At the r2SCAN meta-GGA level, rhombohedral Hf$_{4}$WC$_{5}$ (R3m, no. 160) shows a unit cell volume (hexagonal axes) of 451.0 Å³ and a number of formula units Z of 3. According to DFT (PBE), Ga3AsSb2 (Imm2) has a conventional cell volume (Z = 2) of 333.5 Å³ and a volume per atom of 27.79 Å³. According to rev-vdW-DF2, tetragonal HfI (P4/nmm, no. 129) has a volume of the conventional unit cell (Z = 2) of 120.5 Å³ and a volume per atom of 30.12 Å³. At the r2SCAN meta-GGA level, orthorhombic Cu$_{2}$Ba$_{3}$O$_{4}$Cl$_{2}$ (Pmma, no. 51) shows a cell volume V (Z = 2) of 418.4 Å³. According to r2SCAN meta-GGA, cubic terbium monosulfide (Fm-3m, no. 225) has a cell volume V (8 atoms) of 169.9 Å³. At the SevenNet-l3i5 (machine-learned potential) level, hexagonal Cr$_{2}$CN (P-6m2, no. 187) shows a cell volume V of 67.53 Å³, a number of atoms in the cell of 8 and a volume per atom of 8.441 Å³. According to r2SCAN meta-GGA, rhombohedral KB$_{2}$SbO$_{6}$ (R-3, no. 148) has a unit cell volume (hexagonal axes, Z = 3) of 376.8 Å³. According to DFT (PBE), tetragonal dilead silicate (I4/mmm, no. 139) has a unit-cell volume of 187.9 Å³, a number of formula units Z of 2 and a volume per atom of 13.42 Å³. At the r2SCAN meta-GGA level, tetragonal Mn$_{2}$OSe (P-4m2, no. 115) shows a cell volume of 68.60 Å³ and a number of atoms in the cell of 4. At the r²SCAN+D3(BJ) level, rhombohedral Sb$_{2}$S$_{2}$Se (R-3m, no. 166) shows a cell volume (hexagonal axes, 15 atoms) of 378.0 Å³ and a volume per atom of 25.20 Å³. According to SevenNet-l3i5 (machine-learned potential), tetragonal Nb$_{4}$NaO$_{5}$F (P4/mmm, no. 123) has a cell volume (11 atoms) of 148.0 Å³. At the PBE0 level, trigonal Ga$_{2}$Mg$_{21}$Ca$_{11}$Li$_{2}$O$_{36}$ (P3m1, no. 156) shows a unit cell volume (72 atoms) of 764.6 Å³ and a volume per atom of 10.62 Å³.